First-principles data

* AlGe₃Sr₂ (Fmmm): DFT-r2SCAN free-carrier plasma frequency 4.05 eV, Fermi-surface rms average of vF 5.94 ×10⁵ m/s, ρ·λ 19.3 ×10⁻¹⁶ Ω m², lowest Drude plasma frequency 2.26 eV, maximum plasma frequency 5.58 eV, ρλ along the most favorable axis 11.0 ×10⁻¹⁶ Ω m²
* AsPZn₃ (P2₁/m): DFT-HSE06 computed Eg^dir 0.44 eV, computed band-gap energy (incl. SOC) 0.38 eV, computed lowest direct bandgap including spin-orbit interaction 0.43 eV
* alumina(100) (C2/m) covered by cadmium germanium arsenide (100) (I4̄2d): r²SCAN+rVV10 with HSE06 band edges ΔEv (film relative to the substrate) 3.98 eV, ΔEc (film relative to the substrate) -2.21 eV
* In₃Pd₂ (P3̄m1), -1% uniaxial strain along [11-20]: PET-OMat-S (machine-learned potential) ΔE vs. the undeformed cell 0.496 meV atom⁻¹, uniaxial stress σ (positive in tension) -0.757 GPa
* C₂S₃SeY₆ (C2/m): DFT-r2SCAN average Bader volume of Y 14.8 Å³, average Bader volume of C 21.7 Å³, average Bader volume of Se 28.5 Å³, average Bader volume of S 27.4 Å³
* Ga₃O₇P (R3m), electrons as charge carriers: HSE06 with spin–orbit coupling (PF/τ)_max (300 K) 2.5 ×10¹⁰ W/(m K² s), (PF/τ)_max (600 K) 6.9 ×10¹⁰ W/(m K² s), (PF/τ)_max (900 K) 12 ×10¹⁰ W/(m K² s)
* MnNi₄Pt₃ (P4/mmm), +1% biaxial strain in the (001) plane: HSE12s (remark: not the ground state) D(E) averaged from about 0.2 eV below to about 0.2 eV above EF 0.294 states/eV per atom, spin polarisation of the electronic states near the Fermi level -32.86 %, largest on-site spin moment 4.067 μ_B
* BaNiO₂ (Cmcm), Ir-on-Ni substitution, 1 in 8: DFT-r2SCAN computed largest gap near EF 0.308 eV, computed gap between the highest occupied and lowest unoccupied levels 0.308 eV
* Al₂AsGa₆Sb₇ (P3m1), neutral Ga on the Al site (site 1 of 2), 48-atom cell: DFT-PBEsol computed gap between the highest occupied and lowest unoccupied levels 0.000 eV
* GeNbTi (P4/nmm): DFT-r2SCAN ρλ figure of merit along the worst transport axis 24.1 ×10⁻¹⁶ Ω m²
* ClGaTe (Pnnm), Cr-on-Ga substitution, in the growth that favours it most: r²SCAN+rVV10 with HSE06 band edges E_form (EF at midgap) 1.61 eV
* double perovskite O₆SbSr₂Yb, at 600 K: DFT-r2SCAN lattice heat conductivity 2.0 W/(m K), isotopically pure lattice thermal conductivity 2.0 W/(m K), phonon thermal conductivity κph in grains of size 100 nm 1.7 W/(m K), phonon thermal diffusivity Dph 0.69 mm²/s, CV/V 2.83 MJ/(m³ K), heat-capacity-weighted anharmonic linewidth (% of frequency) 5.7